Calculated properties

Formula & Space group & Case & Method & Remark & Result \\
\hline
Ca6Al2O & C2/m & - & r²SCAN, for the best-conducting or the mean polarisation & above a zero of ε1 at 1.11 eV that is too damped to count & lowest plasmon energy for the electric field along the most conductive direction or averaged over directions 9.30 eV \\
BaAg2Zn & R-3m & - & r²SCAN & - & 5p orbital population per Ba atom (occupied states) 6.0; occupied Ba 5p band center relative to the Fermi level -14.34 eV; 4d orbital population per Ag atom (occupied states) 9.9; occupied Ag 4d band center relative to the Fermi level -5.15 eV; 3d orbital population per Zn atom (occupied states) 10; occupied Zn 3d band center relative to the Fermi level -7.58 eV \\
Ti2Pd9Tl & P4/mmm & - & r²SCAN & - & cell volume per atom 15.4 A^3/atom \\
IrO2 (100) [P42/mnm]/TiO2 (101) [I41/amd] interface & - & - & r²SCAN+rVV10 & - & shortest nearest-neighbour distance across the interface 1.86 Å; dipole-induced potential shift at the interface 0.600 eV \\
AlGaAs2 (112) [P-4m2] [zincblende (110)] on top of CuInSe2 (110) [I-42d], lattice match 2 & - & - & r²SCAN+rVV10 with dielectric-dependent hybrid r²SCAN band edges & not checked against measurements & valence-band edge of AlGaAs2 above that of CuInSe2 -0.11 eV; conduction-band edge of AlGaAs2 above that of CuInSe2 0.97 eV \\
WCo2 & Fd-3m & ferromagnetic configuration & WC & doubtful: it includes the strain energy of another functional's geometry & formation energy per atom -0.03 eV atom⁻¹ \\
LiY2AuO2Te2 & P-4m2 & +0.8% uniaxial strain parallel to [100] & PET-OMat-S (machine-learned potential) & without LO-TO splitting & ω_max(Γ) 457 cm-1 \\
hexagonal ReB2 & - & - & HSE06, corrected for spin-orbit coupling & - & formation energy per atom -0.47 eV atom⁻¹ \\